Calculated properties

crystal  space group  case  functional  remark  conduction-band effective mass [m0]
monoclinic RbK3Ag2As2  #6  -  r²SCAN+rVV10  -  0.41
Ta2MoO8  Cmm2  -  PBEsol  -  0.64
orthorhombic Li2ZrWN4  #31  -  r2SCAN  -  1.20
tetragonal Tl2AuBr4  #123  -  r²SCAN+rVV10  -  1.90
orthorhombic AgGa4Te7  #31  -  r²SCAN+rVV10  -  0.68
orthorhombic CsNiGaF6  #74  -  r²SCAN+U  -  1.10
tetragonal Rb2CuHgCl6  #139  -  r²SCAN+rVV10  -  2.40
orthorhombic Cs2AuAs  #63  -  SG4  -  0.38
chalcopyrite MgSiP2  -  uniaxial strain ∥ [100]: -0.5%  PBEsol  -  0.34
RbMgCuSe2  Cmme  -  HSE06  -  0.43
monoclinic C8H6Cl3NO  #7  -  r²SCAN+rVV10  -  4.10
tetragonal RaAuSF  #129  -  r2SCAN  -  0.28
cubic B4AsP3  #215  -  r2SCAN  -  0.31
trigonal KZnCoH6  #149  -  PBEsol  -  1.27
cubic NaCaP  #216  -  PBEsol  -  0.66
NaSc(BH4)4  Cmcm  -  r2SCAN  -  2.00
Cs2PdBrCl3  Amm2  -  r²SCAN+rVV10  -  1.40
rhombohedral SrTeCl6  #148  -  r²SCAN+rVV10  -  1.40
TiBrCl  Cm  -  rev-vdW-DF2  doubtful: it relaxed to a cell whose proportions differ from the given one's by over 8%  1.11
orthorhombic RbNaTiO3  #63  -  LDA  -  1.42
rhombohedral Na4UPu3Se8  #166  -  r²SCAN+rVV10  -  5.30
Zr3HfO8  Pmm2  +1.5% shear strain between [100] and [010]  PBEsol  -  0.78
monoclinic LiLa2TaO6  #14  pressurized to 12 GPa  r²SCAN+D3(BJ)-ATM  -  1.70
orthorhombic Rb2LiLuSb2  #72  -  r²SCAN+rVV10  -  1.30